Calculated properties

Q: What does DFT-r2SCAN give for K3LaO9Te2 (P63/mmc)?
A: The number of 5s electrons per tellurium atom in filled states is 0.7, the mean energy of the filled tellurium 5s states measured from the valence band edge is -8.97 eV, the number of 5p electrons per tellurium atom in filled states is 1.3, the mean energy of the filled tellurium 5p states measured from the valence band edge is -4.86 eV, the number of 2p electrons per oxygen atom in filled states is 5.0 and the mean energy of the filled oxygen 2p states measured from the valence band edge is -1.97 eV.